Simulation summary

Q: What does PBEsol+D3(BJ) give for CsPbI2Br (Pmmm, orthorhombic)?
A: The conventional cell volume (Z = 1) is 206.5 Å³ and the volume per atom is 41.29 Å³.

Task: estimate the PBEsol result for the yttrium silver telluride YAgTe2 (P3m1, trigonal).
Answer: conventional cell volume (Z = 1) 121.4 Å³

Task: estimate the LDA result for RhCo (Pmmn).
Answer: conventional cell volume (Z = 2) 47.26 Å³

Task: estimate the r²SCANh result for the thallium copper oxide TlCuO (C2/c, monoclinic).
Answer: conventional cell volume (Z = 16) 937.0 Å³

Task: estimate the r2SCAN result for LTA-type zeolite SiO2.
Answer: conventional cell volume (72 atoms) 1689 Å³

Q: What does PET-OMat-S (machine-learned potential) give for TaRu3 (Pm-3m)?
A: The conventional cell volume is 59.17 Å³ and the number of atoms in the cell is 4.

Q: What does LDA give for wurtzite GaSb (P63mc)?
A: The conventional cell volume is 111.0 Å³ and the number of atoms in the cell is 4.

Task: estimate the TPSS result for SrNbO3 (R-3c).
Answer: conventional cell volume (hexagonal axes) 397.8 Å³ and number of atoms in the cell 30

Task: estimate the MACE-MPA-0 (machine-learned potential) result for Sc2Y intermetallic (I4/mmm, tetragonal).
Answer: conventional cell volume 163.1 Å³, number of atoms in the cell 6 and volume per atom 27.18 Å³

Q: What does PBEsol give for ilmenite-type ZnSnO3 (R-3, rhombohedral) (remark: doubtful)?
A: The conventional cell volume (hexagonal axes, Z = 6) is 343.1 Å³.

Task: estimate the r²SCAN+rVV10+SOC result for the lead selenide PbSe (Cmcm, orthorhombic).
Answer: conventional cell volume (8 atoms) 226.9 Å³ and volume per atom 28.36 Å³

Task: estimate the HSE06+D3 result for H3Br4O2Cl (P1, triclinic).
Answer: conventional cell volume (Z = 1) 234.9 Å³

Task: estimate the PBEsol result for NiIn2 intermetallic (I4/mcm, tetragonal).
Answer: conventional cell volume 216.7 Å³ and number of formula units Z 4

Task: estimate the r2SCAN result for the tin tantalum oxide SnTaO3 (C2, monoclinic).
Answer: conventional cell volume 334.0 Å³, number of atoms in the cell 20 and volume per atom 16.70 Å³

Q: What does PBEsol give for UPTe (I4/mmm, tetragonal)?
A: The conventional cell volume (12 atoms) is 265.8 Å³.

Task: estimate the HSE06 result for Au2CdSiTe4 (I-42m).
Answer: conventional cell volume (Z = 2) 493.9 Å³ and volume per atom 30.87 Å³